DFT results

We ran r²SCAN on Cs2Ni3S4 (space group Fmmm) (T = 600 K) and found that its lattice thermal conductivity (κ_l) along [100] is 2.0 W/mK, its b-axis lattice thermal conductivity is 1.8 W/mK and its lattice part of the thermal conductivity along c is 0.23 W/mK.
We ran r²SCAN on MgTiGa2 (space group P4/mmm) (uniaxial [001] strain of +0.8%) and found that its density of electronic states g(E) within roughly 0.2 eV on either side of the Fermi level is 0.344 states/eV per atom, its average electron speed at the Fermi level is 5.653 10⁵ m/s, its strain energy E_s is 0.522 meV atom⁻¹ and its σ (uniaxial, tension positive) is 1.257 GPa.
When La2PtGa10 (space group I4/mmm) is calculated with r²SCAN, the ⟨q_Bader⟩(La) is 1.48 e, the ⟨q_Bader⟩(Pt) is -1.40 e and the ⟨q_Bader⟩(Ga) is -0.16 e.
We ran HSE on Rh6Al2B (space group Fm-3m) (remark: doubtful: it includes the strain energy of another functional's geometry) and found that its E_form is -0.70 eV per atom.
When CaAu2Sn (space group Fm-3m) is calculated with r²SCAN, the plasma frequency is 6.27 eV, the √⟨v_F²⟩ is 9.75 ×10⁵ m/s and the electrical resistivity times electron MFP is 13.4 ×10⁻¹⁶ Ω m².
We ran r2SCAN+U on Cu2Mg3(PO4)3 (space group C2/c) and found that its E_form is -2.51 eV per atom.
We ran r²SCAN on BaLaPd8B2 (space group P6/mmm) and found that its mean Ba Bader volume is 23.9 Å³, its mean La Bader volume is 19.9 Å³, its mean Pd Bader volume is 18.1 Å³ and its mean B Bader volume is 7.3 Å³.
When glassy (HfO2)0.78(Sc2O3)0.22 is calculated with r2SCAN+rVV10 (remark: a learned potential made the glass), the density is 7.64 g/cm³.
We ran r2SCAN with HSE06 band edges on Be on B's site in CaB4S7 (space group Pmn21) (site 4b at 0.25 0.17 0.39) (remark: further charges may be stable) and found that its (0/−) level relative to the valence band maximum is 0.64 eV and its (0/−) level's depth below the conduction band minimum is 3.14 eV.
We ran r2SCAN+rVV10 on glassy SiO2–Al2O3–P2O5 (90.1 mol% SiO2, 5.5 mol% Al2O3, 4.4 mol% P2O5) (remark: a learned potential made the glass) and found that its average Born dynamical charge of aluminum is 2.66 e, its average Born dynamical charge of oxygen is -1.60 e, its average Born dynamical charge of phosphorus is 3.47 e and its average Born dynamical charge of silicon is 3.23 e.
When RbLiH2Br2Cl2 (space group P1) is calculated with TPSSh, the computed energy band gap is 5.49 eV.
We ran r²SCAN on FeW3 (space group Fm-3m) and found that its volume is 15.0 Å³/atom.